Simulation summary

Compound; Symmetry; Theory; Plasma frequency [eV]; Rms Fermi velocity [×10⁵ m/s]; Resistivity times mean free path [×10⁻¹⁶ Ω m²]; Lowest plasma frequency [eV]; Highest plasma frequency [eV]; Resistivity times mean free path along best axis [×10⁻¹⁶ Ω m²]
D022-ordered CrNi3; -; r²SCAN; 3.75; 2.44; 9.70; 3.26; 3.97; 9.02
Mg6PtZn5; P2/m; r²SCAN; 6.51; 10.2; 12.4; 5.63; 7.08; 10.9
CaPdAl5; P4/mmm; r²SCAN; 5.20; 8.52; 16.3; 3.94; 5.73; 13.9
Zr3NbC2N2; R-3m; r²SCAN; 6.10; 7.54; 10.4; 5.71; 6.29; 9.91
La2Mg3Ag; Pmm2; r²SCAN; 2.94; 3.51; 21.9; 2.25; 3.84; 13.8
ScZrAu6; Pmm2; r²SCAN; 4.11; 5.50; 17.3; 3.73; 4.77; 13.3
Ca2CuZn7; P-4m2; r²SCAN; 6.72; 8.16; 9.45; 5.70; 7.17; 8.08
Hf2Ni3Au; P4mm; r²SCAN; 4.01; 4.99; 15.9; 3.05; 4.42; 13.2
Zr3Au4Ga2; C2/m; r²SCAN; 4.66; 6.21; 14.7; 3.34; 6.52; 7.84
Zr2RuAg; P4/mmm; r²SCAN; 4.49; 4.16; 10.7; 3.64; 4.86; 9.32
TaW; Imma; r²SCAN; 6.53; 6.44; 8.20; 5.43; 7.17; 6.78
Sc4CCl6; Pbam; r²SCAN; 1.89; 3.00; 43.4; 0.77; 3.09; 17.2